DFT results

r2SCAN+rVV10 predicts that Cs₆Li₅AlAs₂Te₂Se₂ (space group Pma2) has a ρ_calc of 4.34 g/cc, a formation energy with respect to competing phases of 14 meV/atom and an atomisation energy per atom of 2.98 eV per atom.

r2SCAN+rVV10 predicts that vanadium disulfide (space group P6̄m2) has a ρ_calc of 3.62 g/cc, a formation energy with respect to competing phases of 13 meV/atom and an atomisation energy per atom of 4.75 eV per atom.

r²SCAN predicts that CaY₂O₄ (space group Pnma) has a ρ_calc of 4.82 g/cc and an atomisation energy per atom of 6.72 eV per atom.

r²SCAN gives Ta₇C₆Bi₂ (space group P3̄m1) a ρ_calc of 13.65 g/cc, a formation energy with respect to competing phases of 97 meV/atom, an atomisation energy per atom of 7.58 eV per atom and a N(E_F) of 0.42 per eV per atom.

r²SCAN predicts that SrRh₂Se₄ (space group P2/c) has a ρ_calc of 6.40 g/cc, a formation energy with respect to competing phases of 43 meV/atom, an atomisation energy per atom of 4.26 eV per atom and a N(E_F) of 0.03 per eV per atom.

r²SCAN predicts that K₂Nb₃SbO₁₁ (space group C2/c) has a ρ_calc of 5.13 g/cc, a formation energy with respect to competing phases of -17 meV/atom and an atomisation energy per atom of 5.78 eV per atom.

r2SCAN+rVV10 gives As₄Te₃ (space group R3̄m) a ρ_calc of 6.30 g/cc, a formation energy with respect to competing phases of 51 meV/atom, an atomisation energy per atom of 2.78 eV per atom and a N(E_F) of 0.05 per eV per atom.

r²SCAN predicts that LaNiGa₃ (space group I4̄m2) has a ρ_calc of 7.26 g/cc.

r2SCAN+rVV10 gives ZnO-Ga₂O₃ glass (25 mol% Ga₂O₃, balance ZnO) (remark: a learned potential made the glass) a density d of 5.31 g/cc.

r2SCAN+rVV10 predicts that Al₀.₃₈La₀.₃₄Hf₀.₂₈OxNy glass (N/(N+O) = 0.09) (remark: a learned potential made the glass) has a volumetric mass density of 6.220 g/cc, a Young's modulus of 108.980 GPa, a mean coordination of the cations of 5.652, a mean bond distance of 2.184 Å and an energy of formation ΔE_f of -3.369 eV per atom.

r²SCAN predicts that NbPt3 (space group Pm-3m) has a ρ_calc of 17.92 g/cc, a mean nearest-neighbour distance of 2.811 Å, a lattice parameter a of 3.976 Å and a mean distance d_avg of the 12 nearest atoms from the Pt site of 2.811 Å.

r²SCAN gives melilite-type strontium magnesium disilicate a ρ_calc of 3.69 g/cc, a formation energy with respect to competing phases of -18 meV/atom and an atomisation energy per atom of 6.11 eV per atom.

r2SCAN+rVV10 gives Si₀.₅₂Y₀.₂₃Al₀.₁₈Ba₀.₀₇OxNy glass (N/(N+O) = 0.33) (remark: a learned potential made the glass) a volumetric mass density of 3.680 g/cc, a Young's modulus of 116.408 GPa, a mean coordination of the cations of 4.888, a mean bond distance of 2.055 Å and an energy of formation ΔE_f of -2.591 eV per atom.

r2SCAN+rVV10 predicts that antimony(III) oxyfluoride (space group Pnma) has a ρ_calc of 6.03 g/cc.

HSE06 gives lead scandium niobate (space group R3̄) a ρ_calc of 8.110 g/cc, a mean nearest-neighbour distance of 2.116 Å, a lattice parameter a of 5.745 Å, a c-axis lattice parameter of 13.93 Å and a mean distance d_avg of the 3 nearest atoms from the Pb site of 2.578 Å.

r²SCAN predicts that Sc₃SiTe₂ (space group R3̄m) has a ρ_calc of 4.82 g/cc, a formation energy with respect to competing phases of 10 meV/atom, an atomisation energy per atom of 4.74 eV per atom and a N(E_F) of 0.52 per eV per atom.